{"compound": "Al2Y6C", "space_group": "Fm-3m, cubic", "method": "r²SCAN", "volume per atom [Å3/atom]": 25}